Simulation summary

DFT-LDA predicts that InAsO4 (I41/amd) has a cell volume of 283.5 Å³, a number of formula units Z of 4 and a volume per atom of 11.81 Å³.
rVV10 gives K2AgTlI4 (P2/m) a cell volume (Z = 1) of 316.8 Å³.
PET-OMAD-S (machine-learned potential) predicts that Hf5Nb3N8 (P2/m, #10) has a cell volume of 177.4 Å³, a number of formula units Z of 1 and a volume per atom of 11.09 Å³.
r2SCAN+U gives Cs3Mn2O5 (I213, #199) a cell volume of 896.8 Å³ and a number of formula units Z of 4.